Task: estimate the DFT (r2SCAN) result for Ca4RhAg2 in R-3m.
Answer: absorption cross section per unit volume of a small sphere in water from 400 to 700 nm 46 μm²/μm³ and absorption cross section per unit volume of a small sphere in water from 700 to 1350 nm 6.3 μm²/μm³

Task: estimate the DFT (r2SCAN) result for tetragonal Sc$_2$CuAuC in P4/mmm.
Answer: absorption cross section per unit volume of a small sphere in water from 400 to 700 nm 22 μm²/μm³ and absorption cross section per unit volume of a small sphere in water from 700 to 1350 nm 9.1 μm²/μm³

Q: What does DFT (r2SCAN) give for Ca4Mg3In in R-3m?
A: The absorption cross section per unit volume of a small sphere in water from 400 to 700 nm is 29 μm²/μm³ and the absorption cross section per unit volume of a small sphere in water from 700 to 1350 nm is 8.4 μm²/μm³.

Task: estimate the DFT (r2SCAN) result for orthorhombic SrNi$_6$In$_6$ in Immm.
Answer: absorption cross section per unit volume of a small sphere in water from 400 to 700 nm 19 μm²/μm³ and absorption cross section per unit volume of a small sphere in water from 700 to 1350 nm 4.7 μm²/μm³

Q: What does DFT (r2SCAN) give for tetragonal Sc$_2$MgGa$_9$ in P4/mmm?
A: The absorption cross section per unit volume of a small sphere in water from 400 to 700 nm is 8.2 μm²/μm³ and the absorption cross section per unit volume of a small sphere in water from 700 to 1350 nm is 2.5 μm²/μm³.

Task: estimate the DFT (r2SCAN) result for tetragonal Mn$_3$Pt in P-4m2.
Answer: absorption cross section per unit volume of a small sphere in water from 400 to 700 nm 12 μm²/μm³ and absorption cross section per unit volume of a small sphere in water from 700 to 1350 nm 4.8 μm²/μm³

Q: What does DFT (r2SCAN) give for marcasite-type cobalt diarsenide?
A: The absorption cross section per unit volume of a small sphere in water from 400 to 700 nm is 5.3 μm²/μm³ and the absorption cross section per unit volume of a small sphere in water from 700 to 1350 nm is 2.5 μm²/μm³.

Task: estimate the DFT (r2SCAN) result for LaOsRhB2 in F222.
Answer: absorption cross section per unit volume of a small sphere in water from 400 to 700 nm 12 μm²/μm³ and absorption cross section per unit volume of a small sphere in water from 700 to 1350 nm 5.3 μm²/μm³

Q: What does DFT (r2SCAN) give for cubic VCrMnSi in F-43m?
A: The absorption cross section per unit volume of a small sphere in water from 400 to 700 nm is 6.4 μm²/μm³ and the absorption cross section per unit volume of a small sphere in water from 700 to 1350 nm is 2.4 μm²/μm³.

Q: What does DFT (r2SCAN) give for orthorhombic Pd$_8$ZnAl$_2$ in Immm?
A: The absorption cross section per unit volume of a small sphere in water from 400 to 700 nm is 17 μm²/μm³ and the absorption cross section per unit volume of a small sphere in water from 700 to 1350 nm is 5.0 μm²/μm³.

Q: What does DFT (r2SCAN) give for CaCd2 in Imma?
A: The absorption cross section per unit volume of a small sphere in water from 400 to 700 nm is 25 μm²/μm³ and the absorption cross section per unit volume of a small sphere in water from 700 to 1350 nm is 4.8 μm²/μm³.

Q: What does DFT (r2SCAN) give for BaIrZnAl2 in P4/mmm?
A: The absorption cross section per unit volume of a small sphere in water from 400 to 700 nm is 9.5 μm²/μm³ and the absorption cross section per unit volume of a small sphere in water from 700 to 1350 nm is 3.8 μm²/μm³.

Q: What does DFT (r2SCAN) give for tetragonal HfVSb in I4/mmm?
A: The absorption cross section per unit volume of a small sphere in water from 400 to 700 nm is 15 μm²/μm³ and the absorption cross section per unit volume of a small sphere in water from 700 to 1350 nm is 5.4 μm²/μm³.

Q: What does r2SCAN+rVV10 give for monoclinic BaSn$_6$Bi$_2$ in C2/m?
A: The absorption cross section per unit volume of a small sphere in water from 400 to 700 nm is 11 μm²/μm³ and the absorption cross section per unit volume of a small sphere in water from 700 to 1350 nm is 3.1 μm²/μm³.

Task: estimate the DFT (r2SCAN) result for AuSbTeO6 in P-31c.
Answer: absorption cross section per unit volume of a small sphere in water from 400 to 700 nm 6.2 μm²/μm³ and absorption cross section per unit volume of a small sphere in water from 700 to 1350 nm 5.1 μm²/μm³

Task: estimate the DFT (r2SCAN) result for tetragonal Sc$_2$Ir$_5$GaB$_2$ in P4/mbm.
Answer: absorption cross section per unit volume of a small sphere in water from 400 to 700 nm 9.8 μm²/μm³ and absorption cross section per unit volume of a small sphere in water from 700 to 1350 nm 4.0 μm²/μm³

Task: estimate the DFT (r2SCAN) result for orthorhombic SrMgGa$_2$Si in Imm2.
Answer: absorption cross section per unit volume of a small sphere in water from 400 to 700 nm 11 μm²/μm³ and absorption cross section per unit volume of a small sphere in water from 700 to 1350 nm 5.6 μm²/μm³

Q: What does DFT (r2SCAN) give for orthorhombic SrZnP$_2$ in Pnma?
A: The absorption cross section per unit volume of a small sphere in water from 400 to 700 nm is 4.9 μm²/μm³ and the absorption cross section per unit volume of a small sphere in water from 700 to 1350 nm is 2.9 μm²/μm³.

Q: What does r2SCAN+rVV10 give for tetragonal Fr$_3$Cu$_2$Br$_7$ in I4/mmm?
A: The absorption cross section per unit volume of a small sphere in water from 400 to 700 nm is 4.1 μm²/μm³ and the absorption cross section per unit volume of a small sphere in water from 700 to 1350 nm is 22 μm²/μm³.

Q: What does r2SCAN+rVV10 give for La4SbAsTe2 in P2/m?
A: The absorption cross section per unit volume of a small sphere in water from 400 to 700 nm is 9.0 μm²/μm³ and the absorption cross section per unit volume of a small sphere in water from 700 to 1350 nm is 16 μm²/μm³.

Task: estimate the DFT (r2SCAN) result for ScZrAl2 in Cmmm.
Answer: absorption cross section per unit volume of a small sphere in water from 400 to 700 nm 17 μm²/μm³ and absorption cross section per unit volume of a small sphere in water from 700 to 1350 nm 5.8 μm²/μm³

Task: estimate the DFT (r2SCAN) result for tetragonal Y$_5$ScAl$_4$ in P4/mmm.
Answer: absorption cross section per unit volume of a small sphere in water from 400 to 700 nm 13 μm²/μm³ and absorption cross section per unit volume of a small sphere in water from 700 to 1350 nm 3.3 μm²/μm³

Q: What does DFT (r2SCAN) give for Cu2Sn3 in P63/mmc?
A: The absorption cross section per unit volume of a small sphere in water from 400 to 700 nm is 10 μm²/μm³ and the absorption cross section per unit volume of a small sphere in water from 700 to 1350 nm is 2.1 μm²/μm³.

Task: estimate the DFT (r2SCAN) result for tetragonal Ta$_3$Ni$_4$ in I4/mmm.
Answer: absorption cross section per unit volume of a small sphere in water from 400 to 700 nm 8.2 μm²/μm³ and absorption cross section per unit volume of a small sphere in water from 700 to 1350 nm 4.3 μm²/μm³

Task: estimate the DFT (r2SCAN) result for Sr2IrPd3Sb4 in P-4m2.
Answer: absorption cross section per unit volume of a small sphere in water from 400 to 700 nm 28 μm²/μm³ and absorption cross section per unit volume of a small sphere in water from 700 to 1350 nm 6.2 μm²/μm³

Q: What does DFT (r2SCAN) give for orthorhombic Y$_4$InAlO in Cmcm?
A: The absorption cross section per unit volume of a small sphere in water from 400 to 700 nm is 24 μm²/μm³ and the absorption cross section per unit volume of a small sphere in water from 700 to 1350 nm is 5.8 μm²/μm³.

Q: What does r2SCAN+rVV10 give for rhombohedral niobium disulfide in R-3m?
A: The absorption cross section per unit volume of a small sphere in water from 400 to 700 nm is 23 μm²/μm³ and the absorption cross section per unit volume of a small sphere in water from 700 to 1350 nm is 7.7 μm²/μm³.

Task: estimate the r2SCAN+rVV10 result for orthorhombic Ba$_3$YTe$_4$ in Cmmm.
Answer: absorption cross section per unit volume of a small sphere in water from 400 to 700 nm 2.5 μm²/μm³ and absorption cross section per unit volume of a small sphere in water from 700 to 1350 nm 11 μm²/μm³

Task: estimate the r2SCAN+rVV10 result for hexagonal Rb$_3$AuPo in P6$_3$/m.
Answer: absorption cross section per unit volume of a small sphere in water from 400 to 700 nm 6.9 μm²/μm³ and absorption cross section per unit volume of a small sphere in water from 700 to 1350 nm 17 μm²/μm³

Q: What does r2SCAN+U give for cubic spinel CuRh$_2$O$_4$?
A: The absorption cross section per unit volume of a small sphere in water from 400 to 700 nm is 8.4 μm²/μm³ and the absorption cross section per unit volume of a small sphere in water from 700 to 1350 nm is 7.0 μm²/μm³.

Q: What does DFT (r2SCAN) give for monoclinic Ca$_2$Pt$_2$InGa$_3$ in Cm?
A: The absorption cross section per unit volume of a small sphere in water from 400 to 700 nm is 19 μm²/μm³ and the absorption cross section per unit volume of a small sphere in water from 700 to 1350 nm is 6.0 μm²/μm³.

Q: What does r2SCAN+rVV10 give for tetragonal CaCoP in P4/nmm?
A: The absorption cross section per unit volume of a small sphere in water from 400 to 700 nm is 28 μm²/μm³ and the absorption cross section per unit volume of a small sphere in water from 700 to 1350 nm is 8.7 μm²/μm³.